Simulation summary

According to r2SCAN+U, CrLuSr₂O₆ (C2/m, monoclinic) has a cell volume V (Z = 2) of 254.6 Å³. According to r²SCAN, LiCd2 (I4/mmm) has a unit cell volume of 113.5 Å³, a number of atoms in the cell of 6 and a volume per atom of 18.92 Å³. At the PBE level, TiMgO₃ (R3m, rhombohedral) (remark: doubtful: the cell isn't fully relaxed) shows a conventional cell volume (hexagonal axes) of 179.6 Å³, a number of atoms in the cell of 15 and a volume per atom of 11.97 Å³. According to r²SCAN, Th2O(PO4)2 (C2/m) has a volume of the conventional unit cell of 429.3 Å³, a number of formula units Z of 2 and a volume per atom of 16.51 Å³. At the MACE-MPA-0 (machine-learned potential) level, IrNi₃ (Immm, orthorhombic) shows a conventional cell volume (8 atoms) of 96.41 Å³. According to r²SCAN, Mn7AuN2 (P4/mmm) has a unit cell volume of 128.0 Å³ and a number of atoms in the cell of 10. At the PBEsol level, Co₂MnWP₂ (Pmn2₁, orthorhombic) shows a volume of the unit cell of 136.6 Å³ and a number of atoms in the cell of 12. According to r²SCAN, AcBO₃ (P2₁/m, monoclinic) has a unit cell volume (Z = 2) of 140.1 Å³ and a volume per atom of 14.01 Å³. According to r²SCAN, Na₅KH₄F₂ (Cm, monoclinic) has a volume of the unit cell of 346.5 Å³, a number of atoms in the cell of 24 and a volume per atom of 14.44 Å³. At the r²SCAN level, ZnIr₂Ba (R3̄m, rhombohedral) shows a volume of the conventional unit cell (hexagonal axes, 36 atoms) of 693.4 Å³. At the r2SCAN+SOC level, Sn₂Ga₂Zn₂Sb₅As (C2, monoclinic) shows a conventional cell volume (24 atoms) of 712.0 Å³. According to r²SCAN, Ag₃CuLa₂ (Pmm2, orthorhombic) has a volume of the conventional unit cell (Z = 1) of 143.2 Å³. At the HISS level, Ru₂SrO₆ (P3̄1m, trigonal) shows a volume of the conventional unit cell (9 atoms) of 119.8 Å³. At the PET-OMAD-S+D3(BJ) (machine-learned potential) level, PtZrS₄ (P2/m, monoclinic) shows a volume of the unit cell of 110.2 Å³ and a number of atoms in the cell of 6. According to r²SCAN, In₄As₃P (P4̄3m, cubic) has a unit cell volume (8 atoms) of 222.2 Å³. At the PBE+D3(BJ) level, ReNbS₂Te₂ (Pm, monoclinic) shows a cell volume V of 252.5 Å³, a number of atoms in the cell of 12 and a volume per atom of 21.04 Å³. At the r2SCAN+rVV10 level, SnBe₃Hg₄Te₈ (P4̄, tetragonal) shows a volume of the unit cell of 488.8 Å³ and a number of atoms in the cell of 16. At the PET-OMAD-S (machine-learned potential) level, Pt₂BaS₃ (P4₁2₁2, tetragonal) shows a cell volume (Z = 4) of 560.5 Å³. At the PBEsol level, Cu2Al2SeSTe2 (C2) shows a unit cell volume of 368.5 Å³ and a number of formula units Z of 2. According to MS0, LaO₂ (Amm2, orthorhombic) has a conventional cell volume (12 atoms) of 185.7 Å³ and a volume per atom of 15.47 Å³. At the PET-OMAD-S (machine-learned potential) level, SnMg₃O (Pm3̄m, cubic) shows a volume of the unit cell (5 atoms) of 81.72 Å³. At the r2SCAN+U+rVV10 level, CrBaO₂ (Cmcm, orthorhombic) shows a cell volume of 266.7 Å³ and a number of atoms in the cell of 16. According to PBEsol, β-quartz GeO2 (P6222) has a conventional cell volume of 147.8 Å³ and a number of formula units Z of 3. According to rSCAN, SnAlSc (Cmcm, orthorhombic) has a unit-cell volume (Z = 4) of 255.0 Å³. At the r²SCAN level, SrCeZn4 (Imm2) shows a volume of the conventional unit cell (Z = 2) of 269.4 Å³ and a volume per atom of 22.45 Å³. According to HSEsol, YAg2GaSi (Cmcm) has a cell volume (Z = 4) of 369.1 Å³. At the r²SCAN level, AgSr₃HBrF₃ (Imm2, orthorhombic) shows a conventional cell volume of 373.7 Å³, a number of formula units Z of 2 and a volume per atom of 20.76 Å³. At the r²SCAN level, Pt2MnGa (I4/mmm) shows a unit-cell volume of 117.1 Å³ and a number of formula units Z of 2. According to PET-OMat-S (machine-learned potential), Na₂Te (Fm3̄m, cubic) has a cell volume V of 394.7 Å³ and a number of atoms in the cell of 12. At the r2SCAN+U level, Mn₄Cu₃SrO₁₂ (Im3̄, cubic) shows a unit cell volume of 380.4 Å³ and a number of formula units Z of 2. According to PET-OMat-S (machine-learned potential), NaPrO2 (I41/amd) has a volume of the unit cell of 258.9 Å³ and a number of formula units Z of 4. At the r²SCAN level, Lu₂LiS₄ (Fd3̄m, cubic) shows a volume of the conventional unit cell of 1295 Å³ and a number of formula units Z of 8.